Simulation summary

Calculations on Hf3Fe2Ag (space group P4/mmm) with r2SCAN meta-GGA yield a shortest Hf–Fe distance of 2.68 Å and a shortest Hf–Ag distance of 3.00 Å.
With r²SCAN+rVV10, we obtain for Tl9ThTe6 (space group I4/m) a shortest Th–Te distance of 3.13 Å and a shortest Tl–Te distance of 3.24 Å.
Calculations on BaIn3Bi4 (space group C2/m, #12) with r²SCAN+rVV10 yield a nearest-neighbour spacing d(In–In) of 2.94 Å, a shortest In–Bi distance of 2.97 Å and a shortest Ba–Bi distance of 3.76 Å.
Calculations on BaCa2Sb2 (space group P-3m1, #164) with r²SCAN+rVV10 yield a shortest Ca–Sb distance of 3.13 Å and a shortest Ba–Sb distance of 3.64 Å.
With r2SCAN meta-GGA, we obtain for RbK2MnH6 (space group Fm-3m, #225) a shortest Mn–H distance of 1.66 Å, a shortest Rb–H distance of 2.61 Å and a shortest K–H distance of 3.05 Å.
With r²SCAN+rVV10, we obtain for Ba2In2Bi2P (space group C2/m, #12) a shortest In–P distance of 2.59 Å, a shortest Ba–P distance of 3.14 Å and a shortest In–Bi distance of 3.16 Å.
With r2SCAN meta-GGA, we obtain for Sr5Al2Bi (space group I4/mcm, #140) a nearest-neighbour spacing d(Al–Al) of 2.65 Å, a shortest Sr–Al distance of 3.37 Å and a shortest Sr–Bi distance of 3.64 Å.
With r²SCAN+rVV10, we obtain for Sr3In2Bi4 (space group C2/c, #15) a shortest In–Bi distance of 2.89 Å and a shortest Sr–Bi distance of 3.28 Å.